{"compound": "B1 Hf2 Se1", "space_group": "R-3m, No. 166", "method": "r2SCAN", "ε_2 at 3 eV excluding the intraband (Drude) term": 12, "ε_2 at 5 eV excluding the intraband (Drude) term": 9.4}
{"compound": "Ba3 Bi3 In1", "space_group": "Cmce, No. 64", "method": "r2SCAN+rVV10", "linear pressure coefficient of E_g [meV/GPa]": -46.7, "theoretical dE_g/d ln V [eV]": 1.41, "theoretical volume deformation potential of the minimum direct band gap [eV]": 1.41, "bulk modulus B [GPa]": 30.2}
{"compound": "GaBrCl2", "space_group": "P1", "system": "on the lattice of InBrCl2", "method": "rVV10", "minimum optical phonon frequency ω_min at the Γ point (imaginary modes negative) [1/cm]": 54.13}
{"compound": "InAlAs2", "space_group": "P3m1", "method": "PBEsol", "theoretical E_g (direct) [eV]": 0.527}